Simulation summary

## orthorhombic SmV2O6(IO3) in Pbcm
r²SCAN results
average Bader volume per Sm atom: 14.9 Å³
average Bader volume per V atom: 7.2 Å³
average Bader volume per I atom: 14.9 Å³
average Bader volume per O atom: 15.1 Å³

## cubic V6MnSi in Pm-3
r²SCAN results
formation energy per atom: -0.3 eV atom⁻¹

## orthorhombic YSc3Cu2 in Pmc21
r²SCAN results
mean atomic volume: 21 Å3/atom

## tetradymite-type Bi2TeSe2
r2SCAN+rVV10 results
density of states effective mass for electrons: 0.43 mₑ
300 K effective density of conduction-band states N_C: 7.1e+18 cm^-3
energy distance from the lowest conduction band to the next: 0.48 eV
hole effective mass: 0.57 mₑ
m*_DOS,h: 0.93 mₑ
valence band effective density of states N_v at 300 K: 2.3e+19 cm^-3